DFT results

Within r2SCAN+rVV10, amorphous In14Ag9As5Se72 (remark: a learned potential made the glass; this method failed its lab check; its conductivities tend to be low) is found to have an Allen-Feldman thermal conductivity at 100 K of 0.154 W/m-K, an Allen-Feldman thermal conductivity at 150 K of 0.161 W/m-K, an Allen-Feldman thermal conductivity at 200 K of 0.165 W/m-K, an Allen-Feldman thermal conductivity at 250 K of 0.166 W/m-K, an Allen-Feldman thermal conductivity at 400 K of 0.168 W/m-K and an Allen-Feldman thermal conductivity at 500 K of 0.168 W/m-K.

amorphous Al58Si28Ca14 oxide was studied in r2SCAN+rVV10 (remark: a learned potential made the glass; this method failed its lab check; its conductivities tend to be low), where its Allen-Feldman thermal conductivity at 600 K equals 1.29 W/m-K.

Within r2SCAN+rVV10, glassy calcium aluminum silicon oxide (Al/(Ca+Al+Si) = 0.37, Si/(Ca+Al+Si) = 0.23) (remark: a learned potential made the glass; this method failed its lab check; its conductivities tend to be low) is found to have an Allen-Feldman thermal conductivity at 600 K of 1.09 W/m-K.

glassy ITZO (Sn:Zn:In = 56:23:21) was studied in r2SCAN+rVV10 (remark: a learned potential made the glass; this method failed its lab check; its conductivities tend to be low), where its Allen-Feldman thermal conductivity at 100 K equals 0.430 W/m-K, its Allen-Feldman thermal conductivity at 150 K equals 0.569 W/m-K, its Allen-Feldman thermal conductivity at 200 K equals 0.666 W/m-K, its Allen-Feldman thermal conductivity at 250 K equals 0.733 W/m-K, its Allen-Feldman thermal conductivity at 400 K equals 0.839 W/m-K and its Allen-Feldman thermal conductivity at 500 K equals 0.870 W/m-K.

amorphous Hf63Ti27Ta10 oxide was studied in r2SCAN+rVV10 (remark: a learned potential made the glass; this method failed its lab check; its conductivities tend to be low), where its Allen-Feldman thermal conductivity at 600 K equals 1.02 W/m-K.

Within r2SCAN+rVV10, glassy Si:H (10 at.% H, ρ = 2.313 g/cm³) (remark: a learned potential made the glass; this method failed its lab check; its conductivities tend to be low) is found to have an Allen-Feldman thermal conductivity at 100 K of 0.426 W/m-K, an Allen-Feldman thermal conductivity at 150 K of 0.554 W/m-K, an Allen-Feldman thermal conductivity at 200 K of 0.628 W/m-K, an Allen-Feldman thermal conductivity at 250 K of 0.673 W/m-K, an Allen-Feldman thermal conductivity at 400 K of 0.731 W/m-K and an Allen-Feldman thermal conductivity at 500 K of 0.747 W/m-K.

Within r2SCAN+rVV10, glassy S-Te-Ge (27 at.% Te and 25 at.% Ge, balance S) (remark: a learned potential made the glass; this method failed its lab check; its conductivities tend to be low) is found to have an Allen-Feldman thermal conductivity at 600 K of 0.154 W/m-K.

amorphous Sn63Ga27W10 oxide was studied in r2SCAN+rVV10 (remark: a learned potential made the glass; this method failed its lab check; its conductivities tend to be low), where its Allen-Feldman thermal conductivity at 100 K equals 0.414 W/m-K, its Allen-Feldman thermal conductivity at 150 K equals 0.556 W/m-K, its Allen-Feldman thermal conductivity at 200 K equals 0.654 W/m-K, its Allen-Feldman thermal conductivity at 250 K equals 0.723 W/m-K, its Allen-Feldman thermal conductivity at 400 K equals 0.833 W/m-K and its Allen-Feldman thermal conductivity at 500 K equals 0.867 W/m-K.

Within r2SCAN+rVV10, glassy C:H (39 at.% H, ρ = 1.654 g/cm³) (remark: a learned potential made the glass; this method failed its lab check; its conductivities tend to be low) is found to have an Allen-Feldman thermal conductivity at 600 K of 1.30 W/m-K.

amorphous As45Ge25Se30 was studied in r2SCAN+rVV10 (remark: a learned potential made the glass; this method failed its lab check; its conductivities tend to be low), where its Allen-Feldman thermal conductivity at 600 K equals 0.187 W/m-K.

Within r2SCAN+rVV10, amorphous Al63Zr37 oxide (remark: a learned potential made the glass; this method failed its lab check; its conductivities tend to be low) is found to have an Allen-Feldman thermal conductivity at 100 K of 0.478 W/m-K, an Allen-Feldman thermal conductivity at 150 K of 0.725 W/m-K, an Allen-Feldman thermal conductivity at 200 K of 0.915 W/m-K, an Allen-Feldman thermal conductivity at 250 K of 1.06 W/m-K, an Allen-Feldman thermal conductivity at 400 K of 1.29 W/m-K and an Allen-Feldman thermal conductivity at 500 K of 1.36 W/m-K.

glassy tantalum lanthanum silicon oxide (La/(Ta+La+Si) = 0.19, Si/(Ta+La+Si) = 0.07) was studied in r2SCAN+rVV10 (remark: a learned potential made the glass; this method failed its lab check; its conductivities tend to be low), where its Allen-Feldman thermal conductivity at 600 K equals 0.772 W/m-K.